* hexagonal close-packed magnesium: r²SCAN unscreened plasma energy of free electrons 7.38 eV, least unscreened plasma energy over polarisations 7.17 eV, lowest plasmon 10.98 eV, plasmonic quality −ε1/ε2 at 633 nm 4.0, sunlight absorbed by an opaque piece 10 %, daylight through a 10 nm film 25 %
* monoclinic Sr-In-Ga compound Sr2In2Ga in C2/m, monoclinic: r²SCAN unscreened plasma energy of free electrons 2.75 eV, least unscreened plasma energy over polarisations 1.79 eV, lowest plasmon 10.79 eV, sunlight absorbed by an opaque piece 45 %, daylight through a 10 nm film 20 %, width of hyperbolic range 0.05 eV
* monoclinic platinum zinc silicide (Pt4ZnSi3) in Pm, monoclinic: r²SCAN unscreened plasma energy of free electrons 4.18 eV, least unscreened plasma energy over polarisations 3.08 eV, lowest plasmon 19.59 eV, sunlight absorbed by an opaque piece 51 %, daylight through a 10 nm film 24 %, width of hyperbolic range 0.15 eV
* hexagonal C2PSnZr4 in P-6m2, hexagonal: r²SCAN unscreened plasma energy of free electrons 3.05 eV, least unscreened plasma energy over polarisations 1.53 eV, lowest plasmon 18.54 eV, sunlight absorbed by an opaque piece 47 %, daylight through a 10 nm film 26 %, width of hyperbolic range 0.00 eV